Computed values

Task: estimate the SevenNet-0 (machine-learned potential) result for double perovskite In2MnNiO6.
Answer: cell volume V (20 atoms) 217.6 Å³ and volume per atom 10.88 Å³

Q: What does r2SCAN meta-GGA give for orthorhombic FePd5 in Cmmm, orthorhombic?
A: The unit-cell volume (12 atoms) is 175.2 Å³ and the volume per atom is 14.60 Å³.

Q: What does HSE12 give for cubic ZrCu4Ga in F-43m, cubic?
A: The unit cell volume (Z = 4) is 336.6 Å³.

Task: estimate the r2SCAN meta-GGA result for rhombohedral Sr3Ni3Ga4 in R3m, rhombohedral.
Answer: conventional cell volume (hexagonal axes, 30 atoms) 639.0 Å³ and volume per atom 21.30 Å³